With Boltzmann equation in PBEsol, we obtain for Cd₄HgTe₅ (No. 160) (temperature: 300) a mean κL at 300 K (BTE, PBEsol) of 2.45 W m-1 K-1, a lowest directional κL at 300 K from the PBEsol phonon Boltzmann transport equation of 1.94 W m-1 K-1, a lattice thermal conductivity anisotropy κ_max/κ_min at 300 K (PBEsol, BTE) of 1.40, a mean relative phonon linewidth at 300 K (BTE, PBEsol) of 3.15 % and a coherence fraction κC/κL at 300 K (PBEsol, BTE) of 3.82 %.

With Boltzmann equation in PBEsol, we obtain for IrPTe (No. 29) (temperature: 300) a mean κL at 300 K (BTE, PBEsol) of 34.14 W m-1 K-1, a lowest directional κL at 300 K from the PBEsol phonon Boltzmann transport equation of 30.78 W m-1 K-1, a lattice thermal conductivity anisotropy κ_max/κ_min at 300 K (PBEsol, BTE) of 1.20, a mean relative phonon linewidth at 300 K (BTE, PBEsol) of 0.17 % and a coherence fraction κC/κL at 300 K (PBEsol, BTE) of 0.15 %.